Calculated properties

DFT-PBEsol predicts that FeNi (P4/mmm) has a net magnetic moment of 2.93 μB/formula unit.
WC gives L21 AlFeNi2 a magnetic moment per formula unit of 3.24 μB.
DFT (LDA) predicts that NiPtFeMn (P4mm) (remark: not the ground state) has a total magnetic moment of 7.34 μB/formula unit.
hybrid DFT (HSE06) predicts that Be2MgF6 (I4/mmm) has a total magnetic moment per formula unit of 0.00 μB.
r²SCAN+U predicts that RbFeSe2O7 (R-3m) has a magnetic moment per formula unit of 0.00 μB.
PBE+U predicts that CoSr2Si2O7 (P-42_1m) has a magnetic moment of 0.00 μB per formula unit.
DFT-PBE predicts that AlRuMn (Cmmm) has a total spin moment per formula unit of 0.1 μB.
DFT (r2SCAN) gives Pd2LiF6 (P4_2nm) a net moment of 0.00 μB/formula unit.